At the DFT (PBEsol) level, the Be-Fe-Co compound BeFeCo2 (space group Fm-3m) shows a net magnetisation of 4.58 μB per formula unit.
According to WC, Ta2FeTiBa4O12 (space group I4/mmm) (remark: another spin order may be lower) has a net magnetisation of 4.20 μB per formula unit.
According to r²SCAN+rVV10, magnesium thioaluminate (space group R-3m) has a net magnetisation of 0.00 μB per formula unit.
At the r²SCAN+rVV10 level, antiperovskite BiSr3N shows a net magnetisation of 0.00 μB per formula unit.
According to r2SCAN meta-GGA, Ba2SiSb4 (space group P-1) has a net magnetisation of 0.00 μB per formula unit.
According to r²SCAN+rVV10, La2FeAlO6 (lanthanum iron aluminum oxide) (space group Pmmm) (remark: another spin order may be lower) has a net magnetisation of 4.55 μB per formula unit.
According to r²SCAN+rVV10, LiNd3SiSe4S3 (space group P63) (remark: 4f moments left out) has a net magnetisation of 0.00 μB per formula unit.
At the BEEF-vdW level, manganese phosphorus trisulfide (space group C2/m) (remark: in its own antiferromagnetic order) shows a net magnetisation of 0.00 μB per formula unit.